Calculated properties

[r2SCAN+rVV10] PbSnO2 in Pmma, sheet, 1 layer: cleaving energy = 0.40 J m⁻²
[PBE+D3(BJ)] 1T-tin(IV) selenide in P-3m1, sheet, 3 layers: cleaving energy = 0.38 J m⁻²
[PBE+D3(BJ)] orthorhombic silver difluoride, sheet, 2 layers: cleaving energy = 0.54 J m⁻²
[SevenNet-l3i5+D3(BJ) (machine-learned potential)] Hf2PS2Cl in Pm, sheet, 1 layer: cleaving energy = 0.36 J m⁻²
[PET-MAD-S 1.6+D3(BJ) (machine-learned potential)] Sb2SSeTe in R3m, sheet, 1 layer: cleaving energy = 0.40 J m⁻²
[vdW-DF-cx] TaWS2Te2 in Cm, sheet, 1 layer: cleaving energy = 0.55 J m⁻²
[PBE+D3(BJ)] Mg2SnBr6 in C2/m, sheet, 1 layer: cleaving energy = 0.18 J m⁻²
[PBE+D3(BJ)] Ga2TeSe in R3m, sheet, 1 layer: cleaving energy = 0.31 J m⁻²
[PBE+D3(BJ)] BiSbTe3 in R3m, sheet, 2 layers: cleaving energy = 0.48 J m⁻²
[PBE+D3(BJ)] β-indium(II) selenide, sheet, 1 layer: cleaving energy = 0.30 J m⁻²
[r2SCAN+D3(BJ)] gallium(II) selenide in C2/m, sheet, 1 layer: cleaving energy = 0.26 J m⁻²
[rev-vdW-DF2] rhombohedral graphite (carbon) in R-3m, sheet, 4 layers: cleaving energy = 0.39 J m⁻²
[PET-OMAD-S+D3(BJ) (machine-learned potential)] β-V2O5 in P21/m, sheet, 2 layers: cleaving energy = 0.47 J m⁻²
[LDA] vanadium(IV) sulfide in P-3m1, sheet, 2 layers: cleaving energy = 0.32 J m⁻²
[PBE+D3(BJ)] tantalum(IV) selenide in P63/mmc, sheet, 4 layers: cleaving energy = 0.57 J m⁻²
[PBE+D3(BJ)] GeSSe in P3m1, sheet, 2 layers: cleaving energy = 0.39 J m⁻²